Simulation summary

tetragonal Cu₂MnHfS₄ [I4̄2m] was studied in DFT-r2SCAN, where its electron effective mass equals 1.50 m_e.
monoclinic Pb₄SSe₂Te [C2/m] was studied in DFT-r2SCAN (remark: doubtful), where its electron effective mass equals 0.16 m_e.
Within r2SCAN+rVV10, paraelectric antimony sulfoiodide is found to have an electron effective mass of 0.39 m_e.
CuHP2O6 [C2/c] was studied in r2SCAN+rVV10, where its electron effective mass equals 0.82 m_e.
rhombohedral niobium(III) oxide [R3̄] was studied in DFT-r2SCAN, where its electron effective mass equals 5.30 m_e.
Within HSE03, an ultrathin sheet of monoclinic Sc₂Bi₂Sb₂Te₉ [Cm] (1 layer) is found to have an electron effective mass of 1.01 m_e.
Within r2SCAN+rVV10, C18H28MnN6O2S2 [P-1] is found to have an electron effective mass of 5.30 m_e.
monoclinic MgScAlHfN₄ [P2/m] was studied in DFT-r2SCAN, where its electron effective mass equals 0.35 m_e.
triclinic Mg₃ZnPb₂S₄Se₂ [P1] (-1.5% biaxial strain in the (001) plane) was studied in DFT-r2SCAN, where its electron effective mass equals 0.62 m_e.
Within DFT-r2SCAN, tetragonal Cs₂TaOCl₅ [I4mm] (remark: doubtful) is found to have an electron effective mass of 1.76 m_e.
K2TaSbO6 [Fm-3m] was studied in DFT-r2SCAN, where its electron effective mass equals 0.37 m_e.
Within r2SCAN+rVV10, monoclinic K₃Sm₂DyS₆ [C2/m] is found to have an electron effective mass of 0.55 m_e.
trigonal Sn₂S₃Se [P3m1] (+3% biaxial strain in the (0001) plane, other dimensions held) was studied in r2SCAN+rVV10, where its electron effective mass equals 0.41 m_e.
trigonal Ca₃HfMn₂O₉ [P3̄m1] (on the lattice of Sr3HfMn2O9) was studied in DFT-PBEsol (remark: doubtful), where its electron effective mass equals 1.07 m_e.
orthorhombic C₂H₆Cl₅TaTe [Cmc2₁] (at 2 GPa) was studied in r2SCAN+rVV10 (remark: doubtful), where its electron effective mass equals 3.35 m_e.
monoclinic C₁₀H₁₈O₆ [P2₁/c] was studied in r2SCAN+rVV10, where its electron effective mass equals 1.30 m_e.